First-principles data

GFN1-xTB (tight binding) gives Ga2AlP2As in #156 a unit-cell volume (6 atoms) of 134.0 Å³.
r²SCAN gives Pd3Ga in #221 a unit-cell volume (Z = 1) of 58.64 Å³ and a volume per atom of 14.66 Å³.
GGA-PBEsol predicts that HfWTi2Si4 in #6 has a unit-cell volume (8 atoms) of 118.8 Å³.
rev-vdW-DF2 predicts that Sn5Ge2Si3 in R3m has a unit-cell volume (hexagonal axes) of 872.9 Å³, a number of atoms in the cell of 30 and a volume per atom of 29.10 Å³.
PET-MAD-S 1.6 (machine-learned potential) predicts that Ta2NbRu3GeSi2 in #38 has a unit-cell volume of 267.2 Å³ and a number of formula units Z of 2.
GGA-PBEsol predicts that ordered Zn0.5Cd0.5Rh2O4 in #216 has a unit-cell volume of 645.3 Å³ and a number of atoms in the cell of 56.
PET-OMAD-S (machine-learned potential) gives MgSnTe2 in #166 a unit-cell volume (hexagonal axes, 24 atoms) of 681.6 Å³.
PET-OMAD-S (machine-learned potential) predicts that Cs2HF in #123 has a unit-cell volume of 110.8 Å³ and a number of atoms in the cell of 4.